{"formula": "AuCuO", "sg": "I4/mmm", "xc": "HSE", "net magnetic moment [μB per formula unit]": 0.00}
{"formula": "Nb2Sb4O15", "sg": "P21", "xc": "r²SCAN", "total magnetic moment [μB/formula unit]": 0.00}
{"formula": "Zr2MnS4", "sg": "Fd-3m", "xc": "r²SCAN", "total spin moment per formula unit [μB]": 4.08}
{"formula": "ErS2", "sg": "P4/nmm", "xc": "LDA (VWN)", "remark": "other calculations of this phase find no net moment", "total spin moment [μB/formula unit]": 2.76}
{"formula": "RuReO4", "sg": "C2/m", "xc": "r²SCAN", "total magnetic moment [μB/formula unit]": 0.75}
{"formula": "Al2Rh3Fe", "sg": "P4/mmm", "xc": "r²SCAN", "magnetic moment [μB/formula unit]": 4.40}
{"formula": "AmRa2S6", "sg": "P42/nmc", "xc": "r2SCAN+rVV10", "magnetic moment [μB/formula unit]": 5.00}
{"formula": "ReTi5Ba2O14", "sg": "R-3m", "xc": "r2SCAN+U", "total spin moment per formula unit [μB]": 0.00}